Computed values

SevenNet-0 (machine-learned potential) predicts that Ag7Sn [Fm-3m] (+1.5% biaxial strain in the (111) plane, other dimensions held) has a strain-induced change in total energy of 4.305 meV/atom and an average in-plane normal stress (+ tensile, − compressive) of 2.336 GPa.
r2SCAN+rVV10 predicts that the cesium potassium thallium bromide Cs₂K₃TlBr₆ [C2/m] has a Vzz(Cs) of -3.51 ×10²¹ V/m², a Cs-site field-gradient asymmetry parameter of 0.49, a Cs quadrupolar coupling constant CQ (absolute value) of 0.291 MHz, a highest nuclear quadrupole resonance frequency of cesium of 0.061 MHz, a Vzz(Tl) of -2.51 ×10²¹ V/m² and a Tl-site field-gradient asymmetry parameter of 0.67.
r²SCAN gives intermetallic Mg₇Al [P6̄m2] a 3p orbital population per Al atom (occupied states) of 3.5 and an Al 3p-band center vs. EF (occupied states) of -2.68 eV.
PET-MAD-S 1.6 (machine-learned potential) gives intermetallic TaW₇ [C2/m] a cell volume per atom of 16.2 Å3/atom.
HSE predicts that BaTiSi₂O₇ [C2] has a calculated band gap of 4.27 eV.
GGA-PBEsol predicts that intermetallic La₇Ni₃ [P6₃mc] has a modulus of rigidity of 12 GPa and an elastic modulus (E) of 33 GPa.
HSE06 + SOC predicts that the indium gallium arsenide In₂GaAs₃ [I4̄m2] has an intrinsic electrical conductivity in the a direction divided by the relaxation time at 300 K of 5.9e-05 ×10¹⁸ per Ω m s, an intrinsic electrical conductivity in the a direction divided by the relaxation time at 600 K of 0.022 ×10¹⁸ per Ω m s, an intrinsic electrical conductivity in the a direction divided by the relaxation time at 900 K of 0.20 ×10¹⁸ per Ω m s, a conductivity-to-relaxation-time ratio (undoped, c direction, 600 K) of 0.019 ×10¹⁸ per Ω m s and a conductivity-to-relaxation-time ratio (undoped, c direction, 900 K) of 0.17 ×10¹⁸ per Ω m s.
r²SCAN predicts that the silver cobalt sulfide AgCoS₂ [P6₃/mmc] (T = 300 K) has a 50% thermal conductivity accumulation frequency of 114 cm-1 and a 90% thermal conductivity accumulation frequency of 230 cm-1.
r²SCAN gives intermetallic TaPd₂Au₂ [C2/m] a 450 nm reflectance of 51 %, a 550 nm reflectance of 54 %, a 633 nm reflectance of 55 % and a 650 nm reflectance of 56 %.
r2SCAN+rVV10 gives the tantalum nitride Ta₄N₅ [I4/m] a smallest principal value of ħω_p of 2.99 eV, an intermediate principal plasma energy normalized to the largest of 0.36, a solar absorptance of a flat surface of 36 %, a visible light transmittance of a film 10 nm thick of 20 %, a −ε′/ε″ (633 nm) of 0.06 and a reflectance R at λ = 633 nm of 68 %.
r2SCAN+rVV10 predicts that demicheleite-(Br) (BiSBr) [Pnma] has a bulk/shear modulus ratio of 1.95, a longitudinal wave speed cL of 2.59 km s⁻¹, a transverse acoustic velocity of 1.43 km s⁻¹, an average speed of sound of 1.59 km s⁻¹, a Debye temperature of 157 K and a theoretical minimum κL of 0.33 W/(m·K).
HSE gives the (101) surface plane of copper magnesium gallium sulfide CuMg₂GaS₄ [I4̄2m] (terminated by a half layer of Cu, with S beneath, from the bulk band edges) a surface ionization potential of 6.17 eV.
r²SCAN predicts that Ce2UN3 [Immm] has a cell volume per atom of 15.7 Å3/atom.
r²SCAN gives the yttrium zirconium nitride YZr₂N₃ [I4/mmm] a K0 of 226 GPa.
r²SCAN predicts that the titanium oxide Ti₆O [P3̄1m] (remark: without LO-TO splitting) has a highest Γ-point phonon frequency of 502 cm-1.
r2SCAN+rVV10 gives BaGa₂Se₂S₂ [Cccm] a Vzz(Ba) of 5.67 ×10²¹ V/m², a Ba-site field-gradient asymmetry parameter of 0.72, a Ba quadrupolar coupling constant CQ (absolute value) of 32.3 MHz, a highest nuclear quadrupole resonance frequency of barium of 17.5 MHz, a Vzz(Ga) of -2.22 ×10²¹ V/m² and a Ga-site field-gradient asymmetry parameter of 0.80.
r²SCAN gives Ti₃AlC₂N₂ [P3m1] a near-Fermi-level density of states (DOS, window half-width ≈ 0.2 eV) of 0.312 states/eV per atom.
r2SCAN with HSE06 band edges gives Ag-site Nd in alpha-AgGaO₂ (remark: further charges may be stable; 4f levels left out) a (+2/+1) thermodynamic transition level above the valence band edge of 1.84 eV, a (+2/+1) thermodynamic transition level below the conduction band edge of 0.18 eV, a (+1/0) thermodynamic transition level above the valence band edge of 1.98 eV and a (+1/0) thermodynamic transition level below the conduction band edge of 0.04 eV.
r²SCAN gives intermetallic TiPtCu₂Zn [P2₁/m] a N(EF) of 0.39 per eV per atom.
optB86b-vdW predicts that intermetallic Ni₅Sn₂ [P4/mmm] (in the unit cell of Pt₅Sn₂) has a near-Fermi-level density of states (DOS, window half-width ≈ 0.2 eV) of 0.684 states/eV per atom.
HSE gives HgI2Cl [P1] a calculated band gap of 2.68 eV.
r²SCAN gives V5W4Pd [P4/mmm] a mean-field ordering temperature of 179 K, a Curie–Weiss θ of 179 K and a bandwidth of spin-wave excitations of 198 meV.
PBEsol+D3(BJ) predicts that ZnCdP4 [Pc] has a calculated direct gap Eg,dir of 1.724 eV.
r²SCAN predicts that intermetallic Ta₄Nb₅ [I4/mmm] has a cell volume per atom of 18.0 Å3/atom.